1. monoclinic VNaCl3 (No. 15): r2SCAN+U unit cell volume (40 atoms) 924.8 Å³